Calculated properties

* HgPd$_{2}$Ag in Fm-3m: rSCAN conventional cell volume 269.7 Å³, number of atoms in the cell 16
* CoPtCu in P3m1: DFT-PBEsol unit cell volume 37.80 Å³, number of formula units Z 1
* Fe$_{6}$ZnSi in P2/m: MACE-MPA-0 (machine-learned potential) cell volume (Z = 1) 95.50 Å³, volume per atom 11.94 Å³
* chalcopyrite CuAlSe$_{2}$: DFT-r2SCAN conventional cell volume 345.7 Å³, number of atoms in the cell 16